DFT results

At the r2SCAN+U level, CuNiO₂ (space group C2/m, No. 12) shows an isochoric specific heat at 298 K of 0.520 J/(g K). At the r2SCAN meta-GGA level, CuScOS (space group P4/nmm, No. 129) shows an isochoric specific heat at 298 K of 0.545 J/(g K). At the r2SCAN meta-GGA level, LaZr₂F₁₁ (space group Ibam, No. 72) shows an isochoric specific heat at 298 K of 0.560 J/(g K). At the r2SCAN+rVV10 level, RbSb₂ (space group C2/m, No. 12) shows an isochoric specific heat at 298 K of 0.223 J/(g K). At the r2SCAN meta-GGA level, La7GdO12 (space group I212121) shows an isochoric specific heat at 298 K of 0.326 J/(g K). At the r2SCAN+U level, Ca₂Co₃O₈ (space group P1̄, No. 2) shows an isochoric specific heat at 298 K of 0.603 J/(g K). At the r2SCAN meta-GGA level, Y₃AuO₆ (space group P1̄, No. 2) shows an isochoric specific heat at 298 K of 0.355 J/(g K). According to r2SCAN meta-GGA, gamma-dicalcium germanate has an isochoric specific heat at 298 K of 0.620 J/(g K).